* Hf-Ir-Cu compound HfIrCu4 (space group F-43m, #216): r2SCAN meta-GGA states at the Fermi level 0.86 per eV per atom
* Eu-Mn-Al compound EuMn4Al8 (space group I4/mmm, #139): r2SCAN meta-GGA states at the Fermi level 0.50 per eV per atom
* Fe-Ni-Pd compound Fe2NiPd9 (space group P4/mmm, #123): r2SCAN meta-GGA states at the Fermi level 0.77 per eV per atom